Calculations on B2AsSb (space group R3m, rhombohedral) (under an applied pressure of 8 GPa) with DFT (PBEsol) yield a mh* (harmonic average over directions) of 0.229 m₀.